Simulation summary

We ran r²SCAN+rVV10 shifted to the HSE06 gap on trigonal MnTi₂S₆ [P3̄m1, No. 164] and found that its calculated absorption onset energy minus bandgap is 0.52 eV, its direct absorption onset at α = 10 μm⁻¹ is 1.35 eV, its absorption coefficient at 589 nm from direct transitions is 35 per μm and its maximum theoretical PV efficiency for a 0.5-micrometer-thick absorber (direct absorption only) is 12.2 %.
We ran r²SCAN+U+rVV10 on triclinic NaNiCl₄ [P1̄, No. 2] and found that its in-plane me* is 2.6 m₀, its electron density-of-states effective mass is 4.8 m₀, its effective DOS Nc (T = 300 K) is 2.6e+20 cm^-3, its CB1–CB2 separation within the CBM spin channel is 1.76 eV, its valence-band hole effective mass is 2.6 m₀ and its in-plane hole effective mass m*h,∥ is 3.8 m₀.
We ran r²SCAN+U on trigonal LiAgMnCl₆ [P3̄1c, No. 163] and found that its electron effective mass in the ab plane is 2.1 m₀ and its electron effective mass along [001] is 1.7 m₀.
When orthorhombic Hf₃GeN [Cmcm, No. 63] is calculated with r²SCAN+rVV10, from the Fermi surface, the mean intraband plasma frequency is 3.44 eV.
When tetragonal Ca₄Se₃S [P4/mmm, No. 123] is calculated with r²SCAN and r²SCAN+rVV10, the optical permittivity ε_opt is 4.99, the phonon contribution to the static permittivity is 5.96, the RI is 2.23, the birefringence Δn is 0.002, the sub-bandgap reflectance is 0.145 and the high-frequency polarizability α∞ is 27.3 Å³ per formula unit.
We ran HSE on HgMg3Te3Se [Pm] and found that its calculated Eg is 1.58 eV.
When tetragonal MgZrGa₂ [P4/mmm, No. 123] is calculated with r²SCAN, the formation energy per atom is -0.48 eV/atom.
We ran r²SCAN+rVV10 on monoclinic BaLa₄Se₅ [C2/m, No. 12] and found that its real relative permittivity (n² − k²) at 633 nm is 0.56 and its imaginary part of the dielectric function at 633 nm is 2.8.
When holes in chalcopyrite CuGaTe2 [I-42d] is calculated with r²SCAN + spin-orbit coupling (remark: The undoped crystal's own electrons and holes change the coefficient by 10 μV/K or more up to 10¹⁹ per cm³ at 900 K, and the second set's often at heavier doping and lower temperature too. Those values hang on the gap, and on giving electrons and holes the same relaxation time. r2SCAN usually makes a gap too narrow. HSE06 gives these bands a gap of 1.18 eV), the S (900 K, doping 1e+18 cm⁻³) is 142 μV K⁻¹, the S (900 K, doping 1e+19 cm⁻³) is 389 μV K⁻¹, the S (900 K, doping 1e+20 cm⁻³) is 219 μV K⁻¹ and the S (900 K, doping 1e+21 cm⁻³) is 96 μV K⁻¹.
When orthorhombic Zr₂TiAg₂ [Cmmm, No. 65] is calculated with r²SCAN, the bare intraband plasma frequency ħω_p is 3.17 eV, the unscreened plasma energy (minimum over polarisation directions) is 2.98 eV, the lowest plasmon frequency is 12.49 eV, the localized surface plasmon resonance quality factor −ε1/ε2 at 633 nm is 0.04, the αs (opaque sample) is 37 % and the visible transmittance T_vis at a film thickness of 10 nm is 16 %.
When a film of hexagonal VB₂(101̄1) on hexagonal Li₃As(101̄0) is calculated with r²SCAN+rVV10, the shortest interatomic distance across the interface is 2.18 Å and the dipole-induced potential shift at the interface is 2.62 eV.
We ran r²SCAN on SrGaGe [P63/mmc] and found that its Ga 4s PDOS per atom integrated over occupied states is 1.2, its gallium 4s band centre (filled states only, Fermi level at zero) is -6.87 eV, its Ga 4p PDOS per atom integrated over occupied states is 2.4, its gallium 4p band centre (filled states only, Fermi level at zero) is -3.12 eV, its Ge 4s PDOS per atom integrated over occupied states is 1.4 and its germanium 4s band centre (filled states only, Fermi level at zero) is -8.89 eV.
When monoclinic vanadium(IV) fluoride [C2/c, No. 15] is calculated with r²SCAN+U+rVV10, the Curie transition temperature is 2.6 K, the mean-field ordering temperature is 8.9 K, the Curie–Weiss temperature is 8.9 K, the magnon bandwidth is 9.2 meV, the spin-wave stiffness constant D is 3.0 meV Å² and the A_exch is 0.02 pJ/m.
When rhombohedral MnCo₅Ga₄ [R3̄m, No. 166] (double counting: fixed, bands: pbesol, kelvin: 600) is calculated with PBEsol+DMFT at 600 K with a fixed double counting, paramagnetic, the DMFT spectral gap in the paramagnetic state is 0.0 eV, the largest dynamically screened local magnetic moment along a single axis in the paramagnetic phase (DMFT) is 3.44 μ_B and the largest equal-time local moment along one axis in DMFT is 3.62 μ_B.
When tetragonal La₂Rh₄SnAs₃ [P4̄m2, No. 115] is calculated with r²SCAN, the As 4p PDOS per atom integrated over occupied states is 3.4 and the arsenic 4p band centre (filled states only, Fermi level at zero) is -4.25 eV.
We ran r²SCAN on rhombohedral Hf₃N [R3̄c, No. 167] and found that its D_calc is 13.16 g/cm^3, its decomposition energy (negative if stable) is 23 meV per atom, its cohesive energy Ec is 7.00 eV/atom and its D(EF) is 0.66 per eV per atom.
We ran r²SCAN on cubic ZrTaAl₄ [F4̄3m, No. 216] and found that its volume is 16.5 Å³/atom.
We ran r²SCAN+rVV10 on rhombohedral Cu₃Se₄(011̄2) [R3̄m, No. 166] and found that its vacuum work function is 5.28 eV.
We ran r²SCAN+U on trigonal CeUVO₆ [P3̄1c, No. 163] and found that its magnitude of the O quadrupole coupling constant is 1.48 MHz and its highest O NQR frequency is 0.412 MHz.
We ran r²SCAN+U shifted to the HSE06 gap on monoclinic Bi₅Fe₂O₁₂ [C2/m, No. 12] and found that its n∞ is 3.21, its optical permittivity ε_opt is 10.3, its optical constant n at 589 nm is 2.81, its double refraction at long wavelengths is 0.523, its birefringence at 589 nm is 0.582 and its direct absorption onset at α = 1 μm⁻¹ is 0.70 eV.
When a neutral O vacancy in Li2MoO4 [Fd-3m] is calculated with r²SCAN, the net magnetic moment of the vacancy supercell relative to the pristine supercell is 0.00 μ_B.
We ran r²SCAN + spin-orbit coupling on rhombohedral LaNi₃ [R3̄m, No. 166] and found that its magnetization due to electron spin is 0.06 T.
We ran r²SCAN+U on rhombohedral BaNiCr₂O₈ [R3̄, No. 148] and found that its avg. Bader charge (Ba) is 1.69 e, its avg. Bader charge (Ni) is 1.46 e, its avg. Bader charge (Cr) is 2.17 e and its avg. Bader charge (O) is -0.94 e.
We ran r²SCAN on the (121) surface of Ni4Ir [I4/m] and found that its surface formation energy is 2.13 J/m2.
When monoclinic CsTiBr₃ [C2/m, No. 12] is calculated with r²SCAN+U+rVV10, the mean vibrational wavenumber of the Cs sublattice is 47 cm⁻¹, the mean vibrational wavenumber of the Ti sublattice is 192 cm⁻¹ and the mean vibrational wavenumber of the Br sublattice is 100 cm⁻¹.
We ran r²SCAN+rVV10 shifted to the HSE06 gap on monoclinic Cs₈Br₃Cl₄F [C2/m, No. 12] and found that its direct absorption onset at α = 1 μm⁻¹ is 5.91 eV, its calculated absorption onset energy minus bandgap is 0.14 eV, its direct absorption onset at α = 10 μm⁻¹ is 6.43 eV, its absorption coefficient at 589 nm from direct transitions is 0.00 per μm and its maximum theoretical PV efficiency for a 0.5-micrometer-thick absorber (direct absorption only) is 0.0 %.
When hexagonal CaAu₂Zn₃ [P6/mmm, No. 191] is calculated with r²SCAN, the ħω_p is 5.09 eV, the √⟨v_F²⟩ is 7.23 ×10⁵ m/s, the product of resistivity and mean free path is 15.2 ×10⁻¹⁶ Ω m², the lowest free-carrier plasma energy is 4.18 eV, the largest principal plasma frequency is 6.55 eV and the ρ0λ along the best axis is 10.1 ×10⁻¹⁶ Ω m².
We ran derived from AMSET without the carriers' screening of phonons (r²SCAN's bands fitted to HSE06's, with spin-orbit coupling), and from the phonons' Boltzmann equation (r²SCAN+rVV10) on orthorhombic Ca₂CdSb₂ [Pnma, No. 62] and found that its dimensionless figure of merit at 900 K, optimized over hole concentration, with the phonon thermal conductivity scaled from 300 K is 0.846.
When CaYRhPt [P4mm] is calculated with r²SCAN, the calcium electric field gradient (Vzz) is -0.49 ×10²¹ V/m², the EFG asymmetry parameter η at the Ca site is 0.00, the magnitude of the Ca quadrupole coupling constant is 0.486 MHz, the highest Ca NQR frequency is 0.104 MHz, the yttrium electric field gradient (Vzz) is 1.59 ×10²¹ V/m² and the EFG asymmetry parameter η at the Y site is 0.00.
When rhombohedral Zr₂ZnAl₃(022̄1) [R3̄m, No. 166] is calculated with r²SCAN, the vacuum work function is 4.03 eV.
When monoclinic Rb₃NdTm₂Te₆ [C2/m, No. 12] is calculated with r²SCAN+rVV10, the electron density-of-states effective mass is 1.4 m₀, the effective DOS Nc (T = 300 K) is 4e+19 cm^-3, the gap to the next-higher conduction band is 0.19 eV, the valence-band hole effective mass is 0.53 m₀, the effective hole mass for density of states calculations is 1.0 m₀ and the effective density of states in the valence band at 300 K is 2.6e+19 cm^-3.
We ran r²SCAN on D023 MnPd3 [I4/mmm] (+2% biaxial strain in the (100) plane) and found that its density of states N(E) averaged over approximately EF ± 0.2 eV is 0.708 states/eV per atom, its spin polarization ratio near the Fermi energy is -26.57 %, its maximum local spin moment is 4.198 μ_B, its strain energy Es is 4.783 meV per atom and its mean in-plane stress σ∥ (positive = tensile) is 2.415 GPa. Measurements on unstrained MnPd3 (long-period Cu3Au-type superlattice, I4/mmm) find an ordered moment of 4.1 μB (powder, for Mn, neutron diffraction).